- PtTi11O24 (space group Pmm2): r²SCAN+U unit cell volume 415.8 Å³, number of formula units Z 1
- Ti3SbTe6 (space group R-3): PET-OMat-S (machine-learned potential) cell volume V (hexagonal axes) 881.8 Å³, number of formula units Z 3
- HfCrN (space group P4/nmm): r²SCAN+rVV10 unit cell volume 70.40 Å³, number of formula units Z 2, volume per atom 11.73 Å³
- ilmenite-type ZnTiO3 (space group R-3): rigid-ion Morse (force field) volume of the conventional unit cell (hexagonal axes, 30 atoms) 310.7 Å³
- C19H11Cl2N3O2S (space group P-1): r²SCAN+rVV10 volume of the unit cell 836.8 Å³, number of atoms in the cell 76, volume per atom 11.01 Å³
- Ba2PbGeO6 (space group P4/mmm): DFT (r2SCAN) cell volume V 141.5 Å³, number of formula units Z 1, volume per atom 14.15 Å³
- Y2Pt3PdAl2 (space group P3m1): DFT-PBEsol unit cell volume 146.0 Å³, number of atoms in the cell 8, volume per atom 18.25 Å³
- Pb2TiSnO6 (space group P4/mmm): SCAN volume of the conventional unit cell (10 atoms) 127.6 Å³
- Ni8Zn (space group I4/mmm): PET-OMat-S (machine-learned potential) cell volume (18 atoms) 198.2 Å³
- MgSiSb2 (space group R3m): PBE+D3(BJ) conventional cell volume (hexagonal axes, Z = 3) 364.6 Å³
- TiGeSi (space group F222): DFT-PBEsol cell volume V (Z = 8) 352.2 Å³
- Cs2LiRhCl6 (space group P-3m1): r²SCAN+rVV10 cell volume 260.4 Å³, number of atoms in the cell 10
- ScMn4Al8 (space group I4/mmm): DFT (r2SCAN) unit cell volume 389.5 Å³, number of formula units Z 2
- Rh2VAl (space group P4/mmm): DFT (r2SCAN) volume of the conventional unit cell 53.76 Å³, number of atoms in the cell 4
- SrMn3O4 (space group Pmmm): r²SCAN+U unit-cell volume (Z = 1) 100.2 Å³
- InAl4Sb4P (space group Cm): PET-MAD-S 1.6+D3(BJ) (machine-learned potential) unit cell volume 557.7 Å³, number of formula units Z 2
- TeSe3 (space group R-3c): DFT-PBEsol unit cell volume (hexagonal axes) 565.8 Å³, number of formula units Z 6, volume per atom 23.57 Å³
- Sc4Si2N (space group Pbam): DFT-PBEsol unit-cell volume 244.6 Å³, number of atoms in the cell 14
- Y2PdAg (space group Fm-3m): PET-OMat-S (machine-learned potential) unit-cell volume (Z = 4) 365.3 Å³, volume per atom 22.83 Å³
- α-cristobalite germanium dioxide: WC unit cell volume 180.7 Å³, number of atoms in the cell 12
- spinel ZnFe2O4 (space group Fd-3m): hybrid DFT (HSE06) conventional cell volume (Z = 8) 602.0 Å³
- Cr3AlO4Cl4 (space group Amm2): rev-vdW-DF2 unit-cell volume (24 atoms) 373.7 Å³
- HfPdAuGa (space group F-43m): DFT (LDA) cell volume V 259.2 Å³, number of atoms in the cell 16
- CdSiAsBr (space group P3m1): rev-vdW-DF2 volume of the unit cell 221.1 Å³, number of formula units Z 2
- Sn2S3Se (space group P3m1): PBE+D3(BJ) cell volume 140.2 Å³, number of formula units Z 1
- Sn2HgBi2 (space group I4/mmm): DFT-PBEsol unit cell volume 333.7 Å³, number of formula units Z 2
- Co5Mo3 (space group P4/mmm): DFT-PBEsol (remark: not the ground state; doubtful: the run may have ended in a false, metastable or unconverged electronic or spin state) unit cell volume (8 atoms) 97.06 Å³
- Ti5Cu8Al3 (space group Pm-3m): DFT (r2SCAN) conventional cell volume 218.4 Å³, number of atoms in the cell 16
- HfTa2Sn (space group P21/m): PET-OMat-S (machine-learned potential) unit cell volume (8 atoms) 163.2 Å³, volume per atom 20.40 Å³
- RbLiPtBr6 (space group P312): r²SCAN+rVV10 volume of the conventional unit cell (9 atoms) 291.9 Å³, volume per atom 32.43 Å³
- Sn3NiTe4 (space group R3m): DFT (LDA) cell volume (hexagonal axes) 650.2 Å³, number of atoms in the cell 24
- Sr3CaZn2 (space group P4/mmm): PET-OMat-S (machine-learned potential) unit cell volume 215.9 Å³, number of atoms in the cell 6, volume per atom 35.98 Å³